Calculated properties

Within r2SCAN meta-GGA, H6RaSi in R-3m is found to have an average Ra Bader charge of 1.54 e, an average Si Bader charge of 2.81 e and an average H Bader charge of -0.72 e.

B2PSb in R3m was studied in r2SCAN meta-GGA, where its softest optical mode frequency at q = 0 (negative if unstable) equals 156.9 cm-1, its average lattice thermal conductivity at 300 K equals 150.5 W/m·K, its lattice contribution to the thermal conductivity normal to the c axis at 300 K equals 165.4 W/m·K, its c-axis κ_lat at 300 K equals 120.9 W/m·K and its mean κ_lat of the monoisotopic crystal at T = 300 K equals 183.6 W/m·K.

A Li-for-Mg substitution (Li_Mg) in ilmenite-type MgO3Si was studied in r²SCAN with HSE06 band edges (remark: further charges may be stable), where its free-to-bound emission linewidth at 300 K (electron capture in charge state 0) equals 0.85 eV.

Within r2SCAN meta-GGA, IrNi3 in Cmmm is found to have a PDOS(E_F) of nickel 3d orbitals per eV per atom of Ni of 0.92 and a PDOS(E_F) of iridium 5d orbitals per eV per atom of Ir of 0.98.